Computed values

Mn2Nb2O7 in C2/m, (010) surface, ending in Mn over 2 O
functional: r2SCAN+U
moment within spheres of topmost atoms (Mn): 3.98 μB